Simulation summary

Formula, Space group, Method, Result
La-Y-Mg compound La2Y3Mg, "P-1, no. 2", DFT (r2SCAN), bulk modulus B 33 GPa
VS (vanadium sulfide), "Cmcm, no. 63", DFT (r2SCAN), mass-specific heat capacity at 300 K 0.539 J/g·K